Simulation summary

r²SCAN+rVV10 run on Y2SnTe in P4/mmm finished: E above hull = 19 meV atom⁻¹, E_coh = 4.94 eV atom⁻¹, density of states at the Fermi energy = 0.24 per eV per atom, Sommerfeld constant without mass enhancement = 2.28 mJ/(mol K²), density = 5.98 g/cc, formation energy per atom including spin-orbit coupling = -1.279 eV atom⁻¹
PBEsol+DMFT run on Y3Ni3Sn in Cmcm finished: linear specific heat coefficient γ = 11.760 mJ/(mol K²)
r²SCAN+rVV10 run on lithium ammonium monofluorophosphate (NH4LiPO3F) in P2_1/c finished: constant-volume heat capacity at 50 K = 23 J/(mol K), constant-volume heat capacity at 100 K = 56 J/(mol K), constant-volume heat capacity at 200 K = 108 J/(mol K), constant-volume heat capacity at 298 K = 140 J/(mol K), constant-volume heat capacity at 600 K = 191 J/(mol K), constant-volume heat capacity at 1000 K = 224 J/(mol K)
r²SCAN+rVV10 run on C4H2KN3O in P2_1/c finished: S_vib(50 K) = 22 J/(mol K), S_vib(100 K) = 64 J/(mol K), S_vib(200 K) = 132 J/(mol K), S_vib(298 K) = 187 J/(mol K), S_vib(600 K) = 310 J/(mol K), S_vib(1000 K) = 421 J/(mol K)
r²SCAN+rVV10 run on Sb2S in P-3m1 finished: E above hull = 66 meV atom⁻¹, E_coh = 3.00 eV atom⁻¹, density of states at the Fermi energy = 0.04 per eV per atom, Sommerfeld constant without mass enhancement = 0.30 mJ/(mol K²), density = 5.57 g/cc, formation energy per atom including spin-orbit coupling = -0.106 eV atom⁻¹
PBEsol+DMFT run on MgTaRuIr in F-43m finished: linear specific heat coefficient γ = 0.252 mJ/(mol K²)
r²SCAN+rVV10 run on Mg2Ga2Te2S3 in P-3m1 finished: S_vib(50 K) = 35.1 J/(mol K), S_vib(100 K) = 101.7 J/(mol K), S_vib(200 K) = 215.1 J/(mol K), S_vib(298 K) = 295.2 J/(mol K), S_vib(600 K) = 445.5 J/(mol K), S_vib(1000 K) = 558.9 J/(mol K)
DFT-PBEsol run on VGa in Cmmm (remark: doubtful: it relaxed to a cell whose proportions differ from the given one's by over 8%) finished: lowest ω_opt(Γ) (< 0 if imaginary) = 181.9 1/cm, linear CTE α_avg (300 K) = 10.85 ppm/°C, Grüneisen parameter at 300 K = 1.862, Cp(300 K) = 47.90 J/(mol K), entropy at 298.15 K = 58.84 J/(mol K)
PBEsol+DMFT run on Co2FeB2 in P4/mbm finished: linear specific heat coefficient γ = 26.120 mJ/(mol K²)
PBEsol+DMFT run on Mg4Ta2Ni3Pd3 in P4/mmm finished: linear specific heat coefficient γ = 15.22 mJ/(mol K²)
DFT-r2SCAN run on ordered SrGa1.5Al2.5 in P-4m2 finished: E above hull = 34 meV atom⁻¹, E_coh = 3.37 eV atom⁻¹, density of states at the Fermi energy = 0.24 per eV per atom, Sommerfeld constant without mass enhancement = 2.80 mJ/(mol K²), density = 4.01 g/cc
r²SCAN+rVV10 run on La3AuGeSe7 in P63 finished: constant-volume heat capacity at 50 K = 125 J/(mol K), constant-volume heat capacity at 100 K = 221 J/(mol K), constant-volume heat capacity at 200 K = 275 J/(mol K), constant-volume heat capacity at 298 K = 288 J/(mol K), constant-volume heat capacity at 600 K = 296 J/(mol K), constant-volume heat capacity at 1000 K = 299 J/(mol K)